We ran PBEsol on Ta2PdSb3 in P-4m2 and found that its conventional cell volume is 119.5 Å³ and its number of atoms in the cell is 6. We ran vdW-DF2 on K2PtF6 in Fm-3m and found that its unit cell volume is 596.0 Å³ and its number of formula units Z is 4. We ran r²SCAN+rVV10 on tetragonal AgAu<sub>2</sub>NbTe<sub>4</sub> in P-42m and found that its volume of the unit cell is 244.5 Å³ and its number of atoms in the cell is 8. When K2TeF2Cl4 in I4/mmm is calculated with r²SCAN, the volume of the unit cell (18 atoms) is 458.4 Å³. We ran vdW-DF2 on Al3P2As in P63mc and found that its unit cell volume (Z = 2) is 276.3 Å³. We ran r²SCAN+U on orthorhombic BaMn<sub>2</sub>O(PO<sub>4</sub>)<sub>2</sub> in Pnma and found that its cell volume V (Z = 4) is 748.7 Å³. When In2TeS in Pmn21 is calculated with PBEsol, the unit-cell volume is 214.9 Å³ and the number of formula units Z is 2. We ran r²SCAN+rVV10 on K3Na2I3Br2 in I4/mmm and found that its cell volume (20 atoms) is 793.4 Å³ and its volume per atom is 39.67 Å³. When trigonal SbAlNAs in P3m1 is calculated with PBEsol, the volume of the unit cell (4 atoms) is 80.54 Å³. We ran r²SCAN on ZnBe2N2 in P-4m2 and found that its unit cell volume (Z = 1) is 41.95 Å³. We ran r²SCAN+rVV10 on tetragonal Zr<sub>2</sub>Co in I4/mcm and found that its cell volume is 220.9 Å³ and its number of formula units Z is 4. When wurtzite InSb is calculated with r²SCAN, the conventional cell volume is 140.9 Å³ and the number of atoms in the cell is 4. When RhPtSb2 in P-3m1 is calculated with r²SCAN, the volume of the conventional unit cell is 79.72 Å³ and the number of formula units Z is 1. We ran MACE-MPA-0 (machine-learned potential) on LiV<sub>2</sub>O<sub>4</sub> spinel and found that its unit cell volume is 618.7 Å³ and its number of formula units Z is 8. We ran PBEsol on V3Nb3Pt2 in R32 and found that its unit-cell volume (hexagonal axes, Z = 3) is 365.4 Å³. When Sc3Mo4 in I4/mmm is calculated with r²SCAN, the unit-cell volume is 261.6 Å³ and the number of atoms in the cell is 14. When rhombohedral Al<sub>3</sub>InSb<sub>3</sub>N in R3m is calculated with PBEsol, the volume of the conventional unit cell (hexagonal axes, 24 atoms) is 591.1 Å³. We ran PBEsol on tetragonal KSiTe<sub>2</sub> in P-42<sub>1</sub>c and found that its unit-cell volume (Z = 8) is 1163 Å³. When Mg4Sn2SiGeO12 in R3 is calculated with r²SCAN+rVV10, the unit-cell volume (hexagonal axes, 60 atoms) is 597.2 Å³. When orthorhombic TaNbN<sub>2</sub> in Pmm2 is calculated with r²SCAN, the cell volume V (8 atoms) is 86.73 Å³. When triclinic Li<sub>10</sub>ZnP<sub>4</sub>S<sub>16</sub> in P1 is calculated with r²SCAN, the unit cell volume (31 atoms) is 618.1 Å³ and the volume per atom is 19.94 Å³. When tetragonal Ba<sub>3</sub>Ga<sub>2</sub>O<sub>6</sub> in I4/mmm is calculated with SevenNet-l3i5+D3(BJ) (machine-learned potential), the conventional cell volume (22 atoms) is 346.9 Å³. We ran r²SCAN on tetragonal TaTe<sub>4</sub> in P4/mcc and found that its unit cell volume (10 atoms) is 303.1 Å³. When trigonal Ca<sub>3</sub>Ga<sub>3</sub>Ge<sub>3</sub>O<sub>14</sub> in P321 is calculated with r²SCAN, the volume of the unit cell is 285.2 Å³ and the number of formula units Z is 1.